DFT results

Formula & Symmetry & Method & Result \\
\hline
CaBe2As2 & #164 & r2SCANh & volume of the unit cell (Z = 1) 88.10 Å³; volume per atom 17.62 Å³ \\
Ge3Si & #160 & PET-OMat-S (machine-learned potential) & volume of the unit cell (hexagonal axes) 274.5 Å³; number of formula units Z 3 \\
CuBe31O32 & #42 & r²SCAN & volume of the unit cell 1856 Å³; number of formula units Z 4; volume per atom 7.250 Å³ \\
InSb & #123 & r²SCAN & volume of the unit cell (Z = 1) 57.66 Å³ \\